Computed values

We ran r²SCAN on CrCl3 (Pm-3m) (remark: not the ground state) and found that its unit-cell volume is 103.8 Å³ and its number of atoms in the cell is 4. We ran r²SCAN on Li3MnP2 (I-42d) and found that its unit-cell volume is 389.5 Å³ and its number of atoms in the cell is 24. We ran HSEsol on bismuth thiophosphate (Ibca) and found that its unit-cell volume is 2261 Å³ and its number of formula units Z is 16. When RuCo2Ir2ZnGa2 (P4mm) is calculated with PBEsol, the unit-cell volume is 103.0 Å³, the number of atoms in the cell is 8 and the volume per atom is 12.88 Å³. When Ga2Ge7 (Pmma) is calculated with PBEsol, the unit-cell volume (Z = 8) is 1567 Å³ and the volume per atom is 21.77 Å³. When Sr2Hg3Pb (P3m1) is calculated with r²SCAN, the unit-cell volume (6 atoms) is 178.9 Å³. When PdB (Cmcm) is calculated with r²SCAN, the unit-cell volume is 83.60 Å³ and the number of atoms in the cell is 8. When CsZrSnF7 (P-1) is calculated with r²SCAN, the unit-cell volume (20 atoms) is 361.0 Å³. When ZrAl2Mn3 (P4/mmm) is calculated with rMS-RPBEl, the unit-cell volume (Z = 1) is 94.50 Å³ and the volume per atom is 15.75 Å³. We ran optB88-vdW on Ta2Pd (Fmmm) and found that its unit-cell volume (Z = 4) is 204.0 Å³ and its volume per atom is 17.00 Å³. We ran r²SCAN on WMoTe4 (P-6m2) and found that its unit-cell volume (6 atoms) is 162.2 Å³ and its volume per atom is 27.03 Å³. We ran PBEsol on Y4In2O9 (Cm) and found that its unit-cell volume (Z = 2) is 393.7 Å³.